Simulation summary

Task: estimate the r2SCAN meta-GGA result for Hf2TiCoV4Ge4 (Amm2) (at 15 GPa).
Answer: longest distance from Hf to its first shell of neighbours 2.588 Å and change in volume -8.093 %